Computed values

Task: estimate the r²SCAN result for Ti2Ru4Ni2B [I4/mmm, tetragonal].
Answer: cell volume V (18 atoms) 225.9 Å³

Q: What does MACE-MPA-0 (machine-learned potential) give for Zr2Rh2GaAl [P-6m2, hexagonal]?
A: The unit cell volume is 102.4 Å³ and the number of formula units Z is 1.

Q: What does PBE give for InAlPAs [Pmm2, orthorhombic]?
A: The unit cell volume (4 atoms) is 100.3 Å³.

Task: estimate the r²SCAN result for In2CF2 [P-3m1].
Answer: unit-cell volume 65.51 Å³ and number of atoms in the cell 5

Q: What does PBEsol give for CuPt-ordered Ga0.5Al0.5As [R3m, rhombohedral]?
A: The unit cell volume (hexagonal axes) is 276.0 Å³ and the number of atoms in the cell is 12.

Q: What does r2SCAN+rVV10 give for Ga6Te5Se [Cmc21]?
A: The cell volume V (Z = 4) is 1410 Å³ and the volume per atom is 29.37 Å³.

Q: What does PET-MAD-S 1.6+D3(BJ) (machine-learned potential) give for Zr2TiS4Se2 [P3m1, trigonal]?
A: The unit-cell volume (Z = 1) is 201.6 Å³ and the volume per atom is 22.39 Å³.

Task: estimate the LDA result for β-HGaO2.
Answer: unit cell volume (8 atoms) 60.55 Å³